r2SCAN meta-GGA predicts that Al2Cu15La2 (R-3m) has a magnetization M of 0.00 Bohr magnetons per atom.
r²SCAN+rVV10 gives BiGaTe (Cm) a density of states effective mass of holes of 1.3 m0, an effective valence band density of states (300 K) of 3.6e+19 cm^-3 and an energy separation ΔE to the next valence band of 0.04 eV.
r2SCAN meta-GGA predicts that Li3CuO2F2 (Cmmm) has an average volume per atom of 8.6 A^3/atom.
SevenNet-l3i5 (machine-learned potential) gives Cu8Co3 (C2/m) a lowest optical phonon frequency at Γ (imaginary shown as negative) of 82.34 cm⁻¹.
SevenNet-0 (machine-learned potential) gives Sn3Mg3Se4Te2 (C2/m) an average volume per atom of 26.6 A^3/atom.
r2SCAN meta-GGA gives CeReH9 (P63/mmc) a shortest Re–H bond length of 1.69 angstrom and a shortest Ce–H bond length of 2.50 angstrom.
r2SCAN meta-GGA predicts that SnZr4S8 (R-3m) has a bulk modulus of 43 GPa.
MACE-MPA-0 (machine-learned potential) gives Al3InAs4 (P-43m) (at 1.5 GPa) an average volume per atom of 24.3 A^3/atom.
r²SCAN+rVV10 gives La4PtNi3 (Pmm2) a formation energy from the elements of -0.49 eV/atom.
r2SCAN meta-GGA predicts that Hf2Ru5InB2 (P4/mbm) has an imaginary dielectric function ε2 (interband only) at 3 eV of 21 and an imaginary dielectric function ε2 (interband only) at 5 eV of 11.
BEEF-vdW gives titanium substituting for hafnium (TiHf) in IrFeHf2 (Fm-3m) (1 of 16 replaced) an electronic DOS in a window of about ±0.4 eV centered on the Fermi energy of 0.542 states/eV per atom, a spin polarisation of the electronic states near the Fermi level of 42.15 %, a net spin magnetisation per cell of 7.696 μ_B and a largest local spin magnetic moment μ_spin of 1.409 μ_B.
r2SCAN meta-GGA predicts that BiPt4Sr2Sb3 (P-4m2) has a Bi NQCC (absolute value) of 419 MHz and a position of the highest-frequency peak in the bismuth NQR spectrum of 69.8 MHz.
r²SCAN+U predicts that iron antimonate (Pnc2) has a largest altermagnetic splitting between spin-up and spin-down bands of 0.35 eV, a mean altermagnetic band splitting of 0.038 eV and an energy of the lowest non-altermagnetic order relative to the lowest altermagnetic order of 2.4 meV per magnetic atom.
r²SCAN with HSE06 band edges gives nitrogen substituting for sulfur (NS) in Zn4Se3S (R3m) a (0/1-) acceptor level above the valence band of 0.11 eV and a (0/1-) acceptor level below the conduction band of 2.36 eV.
GGA-PBEsol predicts that CuNiPtZr (Pmmm) has a lowest optical phonon frequency at Γ (imaginary shown as negative) of 117.9 cm⁻¹.
HSE06 hybrid DFT gives Cu5Mg (R32) a theoretical band-gap energy of 0.00 eV.